Computed values

* hexagonal Ta5Ga3B (tantalum gallium boride) [P6_3/mcm]: r2SCAN meta-GGA mean interband ε2 from 800 to 2500 nm 34
* monoclinic K2WO4 (potassium tungsten oxide) [C2/m]: rVV10 formation energy -2.37 eV per atom [experiment: formation enthalpy = -1581.6 kJ/mol (monoclinic, 298 K)]
* rhombohedral CaMnSe2 (calcium manganese selenide) [R-3m], at T = 300 K: r2SCAN meta-GGA lattice thermal conductivity 2.7 W/(m K), isotopically pure lattice thermal conductivity 2.7 W/(m K), lattice thermal conductivity in 100 nm grains 2.3 W/(m K), lattice thermal diffusivity 1.6 mm²/s, isochoric heat capacity 1.73 MJ/(m³ K), heat capacity weighted anharmonic linewidth percent of frequency 2.9
* melilite-type Ba2ZnGe2O7, oxygen-site nitrogen (N_{O}), direct coordinates 0 0.5 0.84, Wyckoff symbol 2c: r2SCAN with HSE06 band edges zero phonon line (electron capture at charge 0) 2.84 eV, mean phonon energy (electron capture at charge 0) 56 meV, emission peak if radiative (electron capture at charge 0) 1.75 eV
* tetragonal Pb2MnReO6 (lead manganese rhenium oxide) [I4mm]: r2SCAN+U mean Bader charge (Pb) 1.42 e, mean Bader charge (Mn) 1.58 e, mean Bader charge (Re) 2.79 e, mean Bader charge (O) -1.20 e
* ScB2(0001) (P6/mmm)/ZnAs2(010) (P2_1/c) stack: r2SCAN+rVV10 shortest distance across 2.58 Å, interface dipole -0.96 eV
* orthorhombic ScMo3B4 (scandium molybdenum boride) [Amm2]: r2SCAN meta-GGA states at the Fermi level 0.35 per eV per atom
* trigonal Ba3Sc2PuO9 (barium scandium plutonium oxide) [P-3m1]: r2SCAN shifted to the HSE06 gap computed onset above band gap 0.31 eV, onset of direct absorption at 10 per μm 4.14 eV, direct absorption at 589 nm 0.00 per μm, efficiency of an ideal solar cell 0.5 μm thick by direct absorption 4.4 %
* cubic RbNa2P (rubidium sodium phosphide) [Fm-3m]: DFT-LDA volume 23.1 Å³ per atom
* triclinic Mg-Ag-In compound Mg4Ag2In3 [P-1]: r2SCAN meta-GGA elastic constant (C44) 15.2 GPa, elastic constant (C55) 14.0 GPa, elastic constant (C66) 16.1 GPa, elastic constant (C14) -2.6 GPa, elastic constant (C15) 0.1 GPa, elastic constant (C16) -0.6 GPa
* monoclinic F1 O6 S1 Tc1 [P2_1/c]: r2SCAN+rVV10 hole density of states mass 13 m_e, effective density of valence states at 300 K 1.1e+21 per cm³, distance to the next valence band 0.00 eV
* InAs(100) (F-43m)/CuI(100) (F-43m) interface, fit 2: HSE06 hybrid DFT (remark: not checked against measurements) valence offset (film less substrate) -0.41 eV, conduction offset (film less substrate) -2.67 eV